DFT results

We ran r²SCAN+U+rVV10 on Fr2VCl5F (I4mm, no. 107) and found that its absolute local spin moment on V including SOC is 0.76 μB.
When Cu2FeInTe4 (I-4, no. 82) is calculated with r²SCAN+rVV10, the absolute local spin moment on Fe including SOC is 3.47 μB.
We ran r²SCAN on Hf4Fe2Sn5 (P2/m, no. 10) and found that its absolute local spin moment on Fe including SOC is 1.56 μB.
We ran r²SCAN on Pa2TeS (R-3m, no. 166) and found that its absolute local spin moment on Pa including SOC is 0.00 μB and its total spin moment (SOC included) is 0.00 μB per formula unit.